Simulation summary

Ti5Ta in P-62m
functional: r²SCAN+rVV10
unit cell volume: 104.0 Å³
number of atoms in the cell: 6

tetragonal silver tetraiodomercurate(II)
functional: r²SCAN+rVV10
unit cell volume: 508.8 Å³
number of formula units Z: 2
volume per atom: 36.34 Å³

Ce$_6$Ga$_2$NO in Fm$\bar{3}$m
functional: MACE-MPA-0 (machine-learned potential)
volume of the conventional unit cell (40 atoms): 910.9 Å³
volume per atom: 22.77 Å³

Au$_3$Nb$_2$ in I4/mmm
functional: r²SCAN
volume of the conventional unit cell (10 atoms): 177.8 Å³

GeO$_8$SiSn$_2$ in Cmmm
functional: SevenNet-l3i5+D3(BJ) (machine-learned potential)
unit cell volume: 251.3 Å³
number of formula units Z: 2
volume per atom: 10.47 Å³

C$_{11}$H$_{12}$O$_2$S$_2$ in P2$_1$
functional: r²SCAN+rVV10
conventional cell volume: 530.8 Å³
number of atoms in the cell: 54
volume per atom: 9.830 Å³

S$_2$Te$_4$Ti$_3$ in P1
functional: HSE06+D3(BJ)
volume of the unit cell (Z = 1): 208.9 Å³

CsCO3 in R-3c
functional: HSE06
volume of the unit cell (hexagonal axes, Z = 6): 727.8 Å³